Simulation summary

## Y2Mo3O12 (Pba2)
r²SCAN results
E_hull: 7 meV/atom
atomization energy per atom: 6.21 eV per atom
mass density: 3.86 g/cm³
measured: Y2Mo3O12 (tetragonal, P-421m): density = 4.79 g/cm³

## CeBa3Te7 (Imm2, orthorhombic)
r2SCAN+rVV10 results
shear modulus G: 15 GPa
tensile modulus: 38 GPa

## Zn4Pt5Fe (P4/mmm, tetragonal), (110) facet, 7.9-Å-thick slab
HISS results
electron work function: 4.7 eV

## AgAsP2Se6 (R-3, rhombohedral)
r2SCAN + SOC results
magnitude of the valence-band spin splitting: 0.00 meV
valence-band spin-splitting constant: 0.00 eV Å
SOC-induced conduction-band spin splitting: 0.00 meV
spin-splitting coefficient α_CB: 0.00 eV Å

## Au2LaSrP2 (P-3m1, trigonal)
HSE06 results
density of states N(E) averaged over approximately E_F ± 0.2 eV: 0.288 states/eV per atom
polycrystalline shear modulus in the Voigt-Reuss-Hill approximation: 46.05 GPa
polycrystalline Young's modulus (Hill): 116.4 GPa
elastic stiffness constant C11: 174.5 GPa
elastic stiffness constant C12: 63.49 GPa
elastic stiffness constant C13: 43.16 GPa

## Y2Se3 (Fddd, orthorhombic)
r2SCAN + SOC results
undoped Seebeck coefficient at 900 K in the density-of-states scattering model: -366 uV/K

## Bi2PbS4 (Pnma, orthorhombic)
optB88-vdW, Reuss's bound, as under hydrostatic pressure results
incompressibility: 46 GPa
measured: bulk modulus = 43.9 GPa (galenobismutite, single crystal, single-crystal X-ray diffraction)

## AgPd3 (Cmmm, orthorhombic)
r²SCAN results
magnetization M: 0.1 μB/atom

## P3221 CaIr2P2(0001) on R-3m RbHoO2(0001)
r2SCAN+rVV10 results
work of separation per unit area: 0.41 J m-2
shortest interfacial contact distance: 3.53 Å
interface dipole Δ: 2.83 eV

## VTiN (P4/nmm, tetragonal)
r²SCAN results
nearest-neighbour bond length d(V–N): 1.95 Å
nearest-neighbour bond length d(Ti–N): 2.05 Å

## orthorhombic silver copper sulfide (100) on rhombohedral KNdTe2(0001)
r2SCAN+rVV10 results
work of separation per unit area: 0.524 J m-2
shortest interfacial contact distance: 2.85 Å
interface dipole Δ: 2.53 eV

## amorphous 45.5SnO2·40.9ZnO·13.6In2O3
r2SCAN with HSE06's shift results
remark: a learned potential made the glass
theoretical Tauc bandgap E_g: 2.02 eV
refractive index n at λ = 633 nm: 2.110

## Pb2CaS3 (Immm, orthorhombic), (001) facet
r2SCAN+rVV10 results
valence band maximum below the vacuum level: 4.6 eV

## Np2SrBaO6 (Cmmm, orthorhombic)
r2SCAN+U results
average Bader volume per Ba atom: 24.0 Å³
average Bader volume per Sr atom: 18.8 Å³
average Bader volume per Np atom: 16.2 Å³
average Bader volume per O atom: 15.3 Å³

## Au3Ni4YO12 (Im-3, cubic)
r2SCAN+U results
N(E_F): 0.17 per eV per atom

## BiCa2SbO6 (R3, rhombohedral)
r²SCAN results
remark: signs depend on the cell's orientation
e11 component of the piezoelectric stress tensor: 0.07 C/m²
e14 component of the piezoelectric stress tensor: 0.22 C/m²
e15 component of the piezoelectric stress tensor: 0.79 C/m²
e22 component of the piezoelectric stress tensor: 0.08 C/m²
e31 component of the piezoelectric stress tensor: 0.23 C/m²
e33 component of the piezoelectric stress tensor: 2.36 C/m²